First-principles data

Crystal; Symmetry; Theory; Volume of the conventional unit cell (Z = 2) [Å³]
O5 S2 Sm2 Ti2; I4/mmm; BEEF-vdW; 345.2